Simulation summary

Calculations on Ti2MoZn (space group #225) with vdW-DF2 (remark: without LO-TO splitting) yield a highest-frequency Γ mode without LO–TO splitting of 221 cm⁻¹.
With DFT-r2SCAN, we obtain for Ti4BiN (space group #63) a bare plasma frequency ω_pl of 1.54 eV, a v_F,rms of 2.06 ×10⁵ m/s, a product of electrical resistivity ρ and carrier mean free path λ of 46.4 ×10⁻¹⁶ Ω m², a min. plasma freq. of 1.48 eV, a maximum Drude plasma frequency of 1.61 eV and a ρλ along the most favorable axis of 43.1 ×10⁻¹⁶ Ω m².